Simulation summary

Compound, Symmetry, Functional, Result
C30H18N6, "P-1, No. 2", r2SCAN+rVV10, volume of the conventional unit cell 528.7 Å³; number of atoms in the cell 54
Ag2Co2TeO6, "C2/m, No. 12", r2SCAN meta-GGA, unit-cell volume (Z = 2) 304.7 Å³; volume per atom 13.85 Å³
AsGaSe2Te, "R3m, No. 160", PBE+D3(BJ), "volume of the unit cell (hexagonal axes, 15 atoms) 353.3 Å³"
Sr5Pt2Ga5, "C2/m, No. 12", r2SCAN meta-GGA, unit-cell volume 666.5 Å³; number of formula units Z 2